Computed values

monoclinic GaZr₂O in Cm, No. 8 | HISS | unit cell volume 125.6 Å³ | number of formula units Z 2
tetragonal Ir₃NiSi₂ in P4̄m2, No. 115 | r²SCAN | unit-cell volume (6 atoms) 85.02 Å³ | volume per atom 14.17 Å³
orthorhombic Ga₅Cu₂Ba in Immm, No. 71 | GGA-PBEsol | cell volume (16 atoms) 292.2 Å³ | volume per atom 18.26 Å³
anti-Ruddlesden-Popper Ca₄Sb₂O in I4/mmm, No. 139 | GGA-PBEsol | cell volume (Z = 2) 348.8 Å³ | volume per atom 24.91 Å³